Simulation summary

| compound | symmetry | theory | remark | result |
|---|---|---|---|---|
| Li2UO3 | Cmmm | r2SCAN+U | - | volume of the conventional unit cell (12 atoms) 153.6 Å³ |
| TiCu₂O₃ | C2/m | r2SCAN | - | unit cell volume 338.4 Å³; number of atoms in the cell 24; volume per atom 14.10 Å³ |
| TiZr₂HfN₄ | P4mm | PBEsol | - | conventional cell volume 89.31 Å³; number of formula units Z 1 |
| HfN | P6₃/mmc | SevenNet-l3i5 (machine-learned potential) | - | cell volume (Z = 2) 46.77 Å³; volume per atom 11.69 Å³ |
| NbWMn4 | P-3m1 | r2SCAN | - | cell volume (12 atoms) 150.2 Å³ |
| Ga₂Ir₅Ti | I4/mmm | r2SCAN | - | unit cell volume 225.3 Å³; number of formula units Z 2 |
| WZrCrN₃ | P3m1 | optB88-vdW | - | unit cell volume (Z = 1) 62.07 Å³ |
| AcRbS₂ | P6₃/mmc | HSE06 | - | cell volume V 264.3 Å³; number of formula units Z 2 |
| Co₂RhInC | P4/mmm | rSCAN | doubtful: a missing or small moment may come from starting with too little spin, or none | volume of the unit cell 59.39 Å³; number of atoms in the cell 5 |
| Sc2S3 | C2/m | r2SCAN | - | cell volume 650.4 Å³; number of atoms in the cell 30 |
| Ga₂SrGe₂ | P3̄m1 | HSE12 | - | unit cell volume (5 atoms) 116.5 Å³; volume per atom 23.29 Å³ |
| Ho3Au3Sb4 | I-43d | r2SCAN | - | unit cell volume (Z = 4) 956.8 Å³; volume per atom 23.92 Å³ |
| SnCa₂O₄ | Pbam | HSE06 | - | volume of the unit cell (14 atoms) 182.2 Å³; volume per atom 13.01 Å³ |
| chalcopyrite CuBSe2 | I-42d | HSE06 | - | conventional cell volume (Z = 4) 271.5 Å³ |
| NiLuLiGe | F4̄3m | MACE-MPA-0 (machine-learned potential) | - | cell volume 240.5 Å³; number of atoms in the cell 16; volume per atom 15.03 Å³ |
| YbBr₂ | Pbcn | PBEsol | - | unit-cell volume 377.2 Å³; number of atoms in the cell 12 |
| GaInY₆N₈ | C2/m | LDA | - | unit cell volume 421.4 Å³; number of formula units Z 2 |
| NiNb2Se6 | C2/m | r2SCAN+rVV10 | - | volume of the conventional unit cell (18 atoms) 392.1 Å³; volume per atom 21.78 Å³ |
| Mg₂SbBr | R3m | PBE+D3(BJ) | - | cell volume (hexagonal axes, Z = 3) 378.4 Å³ |
| RhPt5 | Cmmm | r2SCAN | - | cell volume V 180.4 Å³; number of atoms in the cell 12; volume per atom 15.03 Å³ |
| WScF₆ | Fm3̄m | r2SCAN | - | unit cell volume 530.1 Å³; number of formula units Z 4 |
| Li2SiP2 | I-42d | r2SCAN | - | cell volume 352.4 Å³; number of formula units Z 4; volume per atom 17.62 Å³ |
| SbN₉ | R3̄ | PET-OMat-S+D3(BJ) (machine-learned potential) | - | conventional cell volume (hexagonal axes, Z = 6) 887.2 Å³ |
| FeGa2Al6 | P-62m | SevenNet-l3i5 (machine-learned potential) | - | unit cell volume (Z = 1) 141.1 Å³ |
| CoSiTe₄ | C2/c | r2SCAN+rVV10 | - | volume of the unit cell 583.4 Å³; number of formula units Z 4 |
| Ti₂ZrSe₃H₃I₃ | Cm | r2SCAN+D3(BJ) | - | conventional cell volume (Z = 2) 462.2 Å³ |
| Y4P3Se | I4/mmm | r2SCAN | - | cell volume V (Z = 2) 369.4 Å³; volume per atom 23.09 Å³ |
| Ga4NSb3 | Amm2 | PET-OMat-S (machine-learned potential) | - | cell volume V 397.8 Å³; number of formula units Z 2 |
| Ga₃AlTe₃Se | Cm | r2SCAN+D3(BJ) | - | unit-cell volume 462.9 Å³; number of formula units Z 2; volume per atom 28.93 Å³ |
| A15 NiV₃ | - | PBEsol | - | unit cell volume (Z = 2) 98.00 Å³ |
| V₄W₂ZrHfGe₄ | I4mm | r2SCAN | - | unit cell volume 369.9 Å³; number of formula units Z 2 |
| B2 AlRu | Pm3̄m | PBEsol | - | conventional cell volume 26.36 Å³; number of atoms in the cell 2; volume per atom 13.18 Å³ |